{"formula": "Ti3MoSi3Ge", "sg": "#6", "xc": "PBEsol", "remark": "doubtful: it relaxed to a cell whose proportions differ from the given one's by over 8%", "volume of the conventional unit cell [Å³]": 115.8, "number of atoms in the cell": 8}